Formula, Symmetry, Case, Functional, Remark, Result
Lu2Ge2O7, P-1, "Lu vacancy, site 2i at 0.23 0.45 0.24", r2SCAN with HSE06 band edges, further charges may be stable, acceptor ionization energy (−/0) 1.33 eV; E_CBM - E(−/0) 3.97 eV; E(3−/2−) - E_VBM 2.49 eV; E_CBM - E(3−/2−) 2.81 eV
YBi3O6, Ia-3, -, HSE06, -, calculated minimum direct band gap 3.66 eV
In19Mg, P4/mmm, -, r²SCAN, -, elastic stiffness C11 42.5 GPa; elastic stiffness C12 40.4 GPa; elastic stiffness C13 44.9 GPa; elastic stiffness C33 37.8 GPa; elastic stiffness C44 4.9 GPa; elastic stiffness C66 7.8 GPa
Se, C2/c, biaxially strained by +1% in the (001) plane, PET-OMat-S+D3(BJ) (machine-learned potential), -, strain energy per atom 0.540 meV per atom; mean in-plane stress (negative in compression) 0.301 GPa
Hg3Te5Zn2, I-4m2, +1.2% uniaxial strain parallel to [001], r²SCAN, -, lowest zone-center optical phonon frequency (negative if imaginary) 16.35 cm-1
Au3Pt2Sr, P6/mmm, -, r²SCAN, -, EFG Vzz (Sr) 8.70 ×10²¹ V/m²; ηQ(Sr) 0.00; magnitude of CQ(Sr) 64.2 MHz; frequency of the uppermost Sr NQR line 10.7 MHz
N4NiTi6, Cmcm, -, "r2SCAN+DMFT at 600 K with no U on the anions, paramagnetic, from the conductivity under 0.5 eV", -, DMFT plasma frequency from the optical conductivity below 0.5 eV 4.00 eV
Sc2Se2Te, Immm, Te self-interstitial (Te_i), r2SCAN+rVV10 with HSE06 band edges, -, "ZPL for capture of a valence-band hole (initial charge state -1) 1.17 eV; reorganisation energy λ for hole capture by a centre of charge -1 0.44 eV; mean phonon energy Eph for capture of a hole by the -1 charge state 18 meV; Huang–Rhys factor S (lower bound, hole capture, q = -1) 23.8; classical activation barrier to radiationless hole capture at a centre of charge -1 0.31 eV; PL band maximum ħω_max for radiative capture of a VBM hole in charge state -1 0.73 eV"
HfTi3Nb2, C2/m, -, r²SCAN, -, Fermi-level DOS projected onto Hf 5d orbitals (per eV per Hf atom) 0.98; Fermi-level DOS projected onto Ti 3d orbitals (per eV per Ti atom) 1.25; Fermi-level DOS projected onto Nb 4d orbitals (per eV per Nb atom) 0.97
Br6K2Ra, P-1, -, r2SCAN+rVV10, -, energy above the convex hull 48 meV per atom; cohesive energy 3.07 eV atom⁻¹; density ρ 4.18 g/cm^3; DFT+SOC formation energy -1.687 eV atom⁻¹
Ge2HgNpO8, C2/m, -, r²SCAN, -, electron DOS mass mde 13 m₀; effective density of states in the conduction band at 300 K 1.2e+21 per cm³; energy separation to the next conduction band of the same spin 0.05 eV; hole effective mass 3.8 m₀; hole density-of-states effective mass 4.0 m₀; VB effective density of states at 300 K 2e+20 per cm³
NaP2S6Y, P-1, -, r²SCAN, -, mean static relative permittivity εs 9.6; mean polar phonon frequency 26 meV; average phonon energy ⟨ħω⟩ 31 meV